DFT results

According to r2SCAN+rVV10, the cesium rubidium magnesium bromide Cs2RbMg2Br7 (I4/mmm) has an EFG tensor eigenvalue Vzz for Cs of -0.53 ×10²¹ V/m², an asymmetry parameter of the electric field gradient at Cs of 0.00, a size of the Cs NMR quadrupolar coupling CQ of 0.044 MHz, a highest Cs NQR frequency of 0.009 MHz, an EFG tensor eigenvalue Vzz for Rb of 0.30 ×10²¹ V/m² and an asymmetry parameter of the electric field gradient at Rb of 0.00.

At the r2SCAN level, the magnesium nickel germanide Mg2NiGe2 (C2/m) shows an EFG tensor eigenvalue Vzz for Ni of 2.34 ×10²¹ V/m², an asymmetry parameter of the electric field gradient at Ni of 0.43, a size of the Ni NMR quadrupolar coupling CQ of 9.17 MHz and a highest Ni NQR frequency of 4.72 MHz.

At the r2SCAN level, the silver tin fluoride Ag3SnF8 (C222) shows an EFG tensor eigenvalue Vzz for Sn of 4.67 ×10²¹ V/m² and an asymmetry parameter of the electric field gradient at Sn of 0.92.

At the r2SCAN+U level, the calcium scandium tungsten oxide Ca2ScWO6 (P21/c) shows an EFG tensor eigenvalue Vzz for Ca of -2.53 ×10²¹ V/m², an asymmetry parameter of the electric field gradient at Ca of 0.28, a size of the Ca NMR quadrupolar coupling CQ of 2.50 MHz, a highest Ca NQR frequency of 0.531 MHz, an EFG tensor eigenvalue Vzz for Sc of 2.92 ×10²¹ V/m² and an asymmetry parameter of the electric field gradient at Sc of 0.27.

According to r2SCAN, the francium palladium carbide Fr2PdC2 (P-3m1) has an EFG tensor eigenvalue Vzz for Fr of 26.5 ×10²¹ V/m², an asymmetry parameter of the electric field gradient at Fr of 0.00, an EFG tensor eigenvalue Vzz for C of -5.03 ×10²¹ V/m² and an asymmetry parameter of the electric field gradient at C of 0.00.

At the r2SCAN level, LaYPtCu (Amm2) shows an EFG tensor eigenvalue Vzz for La of 3.35 ×10²¹ V/m², a size of the La NMR quadrupolar coupling CQ of 16.7 MHz, a highest La NQR frequency of 3.57 MHz, an EFG tensor eigenvalue Vzz for Y of 5.49 ×10²¹ V/m² and an asymmetry parameter of the electric field gradient at Y of 0.21.

At the r2SCAN+rVV10 level, LaY4Te6 (Cmcm) shows an EFG tensor eigenvalue Vzz for La of 11.7 ×10²¹ V/m², an asymmetry parameter of the electric field gradient at La of 0.82, a size of the La NMR quadrupolar coupling CQ of 58.1 MHz and a highest La NQR frequency of 11.6 MHz.

According to r2SCAN, the nickel aluminum tin arsenide Ni7AlSn2As2 (I4/mmm) has an EFG tensor eigenvalue Vzz for Al of -0.35 ×10²¹ V/m², an asymmetry parameter of the electric field gradient at Al of 0.00, a size of the Al NMR quadrupolar coupling CQ of 1.24 MHz, a highest Al NQR frequency of 0.372 MHz, an EFG tensor eigenvalue Vzz for Sn of 6.40 ×10²¹ V/m² and an asymmetry parameter of the electric field gradient at Sn of 0.00.

According to r2SCAN, the scandium iron silver carbide Sc2FeAgC (P4/mmm) has an EFG tensor eigenvalue Vzz for Sc of -7.76 ×10²¹ V/m², an asymmetry parameter of the electric field gradient at Sc of 0.22, a size of the Sc NMR quadrupolar coupling CQ of 41.3 MHz, a highest Sc NQR frequency of 8.80 MHz, an EFG tensor eigenvalue Vzz for Fe of -11.3 ×10²¹ V/m² and an asymmetry parameter of the electric field gradient at Fe of 0.00.

According to r2SCAN+rVV10, the potassium silver yttrium chloride K2AgYCl6 (P21/c) has an EFG tensor eigenvalue Vzz for K of -0.70 ×10²¹ V/m², an asymmetry parameter of the electric field gradient at K of 0.25, a size of the K NMR quadrupolar coupling CQ of 1.02 MHz, a highest K NQR frequency of 0.514 MHz, an EFG tensor eigenvalue Vzz for Ag of -1.77 ×10²¹ V/m² and an asymmetry parameter of the electric field gradient at Ag of 0.89.

At the r2SCAN level, Zr4AuGeC2 (P-6m2) shows an EFG tensor eigenvalue Vzz for Ge of -21.6 ×10²¹ V/m², an asymmetry parameter of the electric field gradient at Ge of 0.00, a size of the Ge NMR quadrupolar coupling CQ of 102 MHz, a highest Ge NQR frequency of 17.0 MHz and an asymmetry parameter of the electric field gradient at C of 0.00.

At the r2SCAN level, SrLaGa2 (P21/m) shows an EFG tensor eigenvalue Vzz for Sr of -1.97 ×10²¹ V/m², an asymmetry parameter of the electric field gradient at Sr of 0.91, a size of the Sr NMR quadrupolar coupling CQ of 14.5 MHz, a highest Sr NQR frequency of 2.25 MHz, an EFG tensor eigenvalue Vzz for La of 6.58 ×10²¹ V/m² and an asymmetry parameter of the electric field gradient at La of 0.01.

At the r2SCAN level, PbLi2GeSe2S2 (C2) shows an EFG tensor eigenvalue Vzz for Ge of 0.095 ×10²¹ V/m², an asymmetry parameter of the electric field gradient at Ge of 0.42, a size of the Ge NMR quadrupolar coupling CQ of 0.448 MHz, a highest Ge NQR frequency of 0.074 MHz, an EFG tensor eigenvalue Vzz for Se of 31.1 ×10²¹ V/m² and an asymmetry parameter of the electric field gradient at Se of 0.54.

According to r2SCAN+rVV10, C12H25NO13 (P1) has an EFG tensor eigenvalue Vzz for N of -5.26 ×10²¹ V/m², an asymmetry parameter of the electric field gradient at N of 0.36, a size of the N NMR quadrupolar coupling CQ of 2.60 MHz and a highest N NQR frequency of 2.18 MHz.

At the r2SCAN level, the calcium gold zinc silicide Ca2AuZn4Si3 (P-4m2) shows an EFG tensor eigenvalue Vzz for Ca of -1.04 ×10²¹ V/m², an asymmetry parameter of the electric field gradient at Ca of 0.90, a size of the Ca NMR quadrupolar coupling CQ of 1.02 MHz and a highest Ca NQR frequency of 0.200 MHz.

At the r2SCAN level, intermetallic Pd3Au12In (P4/mmm) shows an EFG tensor eigenvalue Vzz for In of -1.56 ×10²¹ V/m², an asymmetry parameter of the electric field gradient at In of 0.00, a size of the In NMR quadrupolar coupling CQ of 29.1 MHz and a highest In NQR frequency of 4.85 MHz.